At the DFT (r2SCAN) level, RbInMo2O8 (P-3m1, trigonal) shows a density ρ of 3.83 g cm⁻³, an energy relative to competing phases of 7 meV atom⁻¹ and a cohesive energy (E_coh) of 5.23 eV/atom.
According to DFT (r2SCAN), Sc5Ta2B12 (Immm, orthorhombic) has a density ρ of 6.12 g cm⁻³, a cohesive energy (E_coh) of 6.70 eV/atom and a DOS(E_F) of 0.256 per eV per atom.
According to DFT (r2SCAN), LiHoCdP2 (P4/nmm, tetragonal) has a density ρ of 5.67 g cm⁻³, an energy relative to competing phases of 160 meV atom⁻¹ and a DOS(E_F) of 0.01 per eV per atom.
At the DFT (r2SCAN) level, cubic Pb2Sb2O7 shows a density ρ of 8.32 g cm⁻³.
According to DFT (r2SCAN), CuZrNS (Pmn21, orthorhombic) has a density ρ of 5.23 g cm⁻³ and a cohesive energy (E_coh) of 5.60 eV/atom.
According to DFT (r2SCAN), Hf4Cr2ZnCd (Pmmm, orthorhombic) (superlattice, 2/2 stacking) has a density ρ of 11.47 g cm⁻³, a mean nearest-neighbour distance of 2.799 angstrom, a cell parameter a of 3.272 angstrom, a cell parameter along the b axis of 6.748 angstrom, a c of 13.06 angstrom and an average distance from Zn to its 14 nearest neighbors of 3.091 angstrom.
At the DFT (r2SCAN) level, ordered Mg0.75Hg0.25S (P-43m, cubic) (+3% isotropic strain within the (110) plane) shows a density ρ of 3.441 g cm⁻³, a mean nearest-neighbour distance of 2.484 angstrom, a smallest first-neighbour distance of sulfur of 2.467 angstrom, a longest center-to-vertex distance in the S coordination polyhedron of 2.595 angstrom and an ε_zz (z normal to the (110) plane) of -2.543 %.
At the r2SCAN+rVV10 level, amorphous Ge0.42Si0.22Te0.36 (remark: a learned potential made the glass) shows a density ρ of 4.90 g cm⁻³.
According to r2SCAN+rVV10, amorphous Ge0.21As0.22Se0.51S0.06 (remark: a learned potential made the glass) has a density ρ of 4.240 g cm⁻³, a Young's modulus (Y) of 17.712 GPa, a CN_avg of 2.647, an average nearest-neighbor bond length of 2.399 angstrom and a ΔE_f of -0.126 eV/atom.
According to DFT (r2SCAN), NdCo2Ge2 (I4/mmm, tetragonal) has a density ρ of 8.13 g cm⁻³, an energy relative to competing phases of -36 meV atom⁻¹ and a DOS(E_F) of 0.54 per eV per atom.
According to r2SCAN+rVV10, MgSnO (P4/mmm, tetragonal) has a density ρ of 5.70 g cm⁻³, an energy relative to competing phases of 54 meV atom⁻¹, a cohesive energy (E_coh) of 4.67 eV/atom and a DOS(E_F) of 0.17 per eV per atom.
According to DFT (r2SCAN), La3Pd2Ga9 (Immm, orthorhombic) has a density ρ of 7.56 g cm⁻³.
According to DFT (r2SCAN), Bi2SeS2 (R-3m) has a density ρ of 6.57 g cm⁻³, an energy relative to competing phases of 38 meV atom⁻¹ and a cohesive energy (E_coh) of 2.99 eV/atom.
At the r2SCAN+rVV10 level, In3SbS4 (P21/m, monoclinic) shows a density ρ of 4.83 g cm⁻³, an energy relative to competing phases of 24 meV atom⁻¹ and a cohesive energy (E_coh) of 3.52 eV/atom.
According to DFT (r2SCAN), WCoSi (Ama2, orthorhombic) has a density ρ of 12.52 g cm⁻³, an energy relative to competing phases of -67 meV atom⁻¹, a cohesive energy (E_coh) of 6.17 eV/atom and a DOS(E_F) of 0.22 per eV per atom.
At the r2SCAN+rVV10 level, NiB31N32 (C2, monoclinic) shows a density ρ of 2.42 g cm⁻³ and a cohesive energy (E_coh) of 6.81 eV/atom.
According to DFT (r2SCAN), Fe2CoGa5 (P4/mmm, tetragonal) has a density ρ of 8.08 g cm⁻³, an energy relative to competing phases of 161 meV atom⁻¹, a cohesive energy (E_coh) of 3.52 eV/atom and a DOS(E_F) of 0.41 per eV per atom.
At the a learned potential level, amorphous SiTiOxNy (Si:Ti = 94:6, O:N = 67:33) shows a density ρ of 2.630 g cm⁻³, an atomic number density ρ_0 of 77.365 atoms/nm³ and a mean cation coordination number of 4.023.
According to DFT (r2SCAN), SrMn2AsN2 (P-1) has a density ρ of 4.39 g cm⁻³.
At the DFT (r2SCAN) level, Er2Al3N5 (Pmn21) shows a density ρ of 6.79 g cm⁻³ and an energy relative to competing phases of 52 meV atom⁻¹.
According to DFT (r2SCAN), In2BP2As (I-4m2, tetragonal) has a density ρ of 4.930 g cm⁻³, a mean nearest-neighbour distance of 2.347 angstrom, a cell parameter a of 3.814 angstrom, a c of 17.47 angstrom and an In-site bond length averaged over the 4 nearest neighbours of 2.535 angstrom.
At the DFT (r2SCAN) level, Cd5Mn2Fe8Ga6S28 (I-42m) shows a density ρ of 3.75 g cm⁻³, an energy relative to competing phases of 41 meV atom⁻¹ and a cohesive energy (E_coh) of 3.74 eV/atom.
At the DFT (r2SCAN) level, Li4RhPd6P6 (Im-3m, cubic) shows a density ρ of 6.58 g cm⁻³, an energy relative to competing phases of 49 meV atom⁻¹, a cohesive energy (E_coh) of 3.98 eV/atom and a DOS(E_F) of 0.27 per eV per atom.
At the DFT (r2SCAN) level, Na2B2Se7 (C2/c, monoclinic) shows a density ρ of 3.90 g cm⁻³, an energy relative to competing phases of -13 meV atom⁻¹ and a cohesive energy (E_coh) of 3.44 eV/atom.
At the r2SCAN+rVV10 level, LiAgHg2CdTe4 (P-42m, tetragonal) shows a density ρ of 6.80 g cm⁻³, an energy relative to competing phases of 42 meV atom⁻¹ and a cohesive energy (E_coh) of 2.31 eV/atom.
According to r2SCAN+rVV10, TlAlBr4 (P2/c, monoclinic) has a density ρ of 4.60 g cm⁻³.
According to r2SCAN+rVV10, Ti2SnO5 (P21/c, monoclinic) has a density ρ of 5.03 g cm⁻³, an energy relative to competing phases of 24 meV atom⁻¹ and a cohesive energy (E_coh) of 6.32 eV/atom.
According to r2SCAN+rVV10, Ca2SiSe4 (P21/m, monoclinic) has a density ρ of 4.01 g cm⁻³.
According to DFT (r2SCAN), GdCu4Au (F-43m) has a density ρ of 11.3 g cm⁻³.
According to DFT (r2SCAN), LaMg2GaO5 (Cmcm, orthorhombic) has a density ρ of 5.39 g cm⁻³, an energy relative to competing phases of 146 meV atom⁻¹ and a cohesive energy (E_coh) of 5.53 eV/atom.
At the r2SCAN+rVV10 level, amorphous Sb57Ge13Se30 (remark: a learned potential made the glass) shows a density ρ of 5.63 g cm⁻³.
According to DFT (r2SCAN), Mo2O5 (I-4, tetragonal) has a density ρ of 4.94 g cm⁻³, an energy relative to competing phases of 35 meV atom⁻¹, a cohesive energy (E_coh) of 5.72 eV/atom and a DOS(E_F) of 0.24 per eV per atom.